r²SCAN gives Er3CuGeS7 [P63] an energy difference ΔE (non-polar reference minus polar structure) of 216 meV/atom.